Calculations on Al2AsSb (R3m) (+2.4% biaxial strain in the (10-10) plane) with DFT-LDA yield a strain energy Es of 10.97 meV atom⁻¹ and a mean in-plane stress (negative in compression) of 2.892 GPa.
With r²SCAN+rVV10, we obtain for rhombohedral NaN3 ((0001)-plane biaxial strain: -0.8%) a strain energy Es of 0.340 meV atom⁻¹ and a mean in-plane stress (negative in compression) of -0.409 GPa.
With PW91, we obtain for InGaN2 (No. 115) (uniaxial strain ε = -2.4% along [001]) a strain energy Es of 2.894 meV atom⁻¹ and a uniaxial stress (+ tensile, − compressive) of -2.649 GPa.
Calculations on wurtzite BP ((11-20)-plane biaxial strain: -2.4%) with rSCAN yield a strain energy Es of 20.78 meV atom⁻¹ and a mean in-plane stress (negative in compression) of -12.33 GPa.
With GGA-PBE, we obtain for Cd3HgTe4 (No. 6) (uniaxial strain ε = -3% along [010]) a strain energy Es of 4.071 meV atom⁻¹ and a uniaxial stress (+ tensile, − compressive) of -1.173 GPa.
With GGA-PBEsol, we obtain for layered LiCoO2 (R-3m) (+1.2% biaxial strain in the (0001) plane) a strain energy Es of 2.755 meV atom⁻¹ and a mean in-plane stress (negative in compression) of 5.021 GPa.
Calculations on K2PdBr4 (No. 123) (uniaxial strain ε = +2% along [001]) with r²SCAN yield a strain energy Es of 0.706 meV atom⁻¹ and a uniaxial stress (+ tensile, − compressive) of 0.374 GPa.
Calculations on antifluorite Rb2Se (Fm-3m) (-1.2% biaxial strain in the (001) plane) with r²SCAN yield a strain energy Es of 1.140 meV atom⁻¹ and a mean in-plane stress (negative in compression) of -0.339 GPa.
With r²SCAN, we obtain for φ-AgIn2 ((001)-plane biaxial strain: +1%) (remark: doubtful) a strain energy Es of 1.785 meV atom⁻¹.
With GGA-PBEsol, we obtain for B2NP (No. 156) (+2.4% strain along the [1-100] axis, no transverse cell relaxation) a strain energy Es of 6.635 meV atom⁻¹ and a uniaxial stress (+ tensile, − compressive) of 9.811 GPa.
Calculations on zinc-blende ZnS (uniaxial strain ε = -0.5% along [111]) with AM05 yield a strain energy Es of 0.186 meV atom⁻¹ and a uniaxial stress (+ tensile, − compressive) of -0.619 GPa.
Calculations on InGaP2 (No. 156) (+3.6% strain along the [0001] axis, no transverse cell relaxation) with PET-OMAD-S (machine-learned potential) yield a strain energy Es of 13.25 meV atom⁻¹ and a uniaxial stress (+ tensile, − compressive) of 5.012 GPa.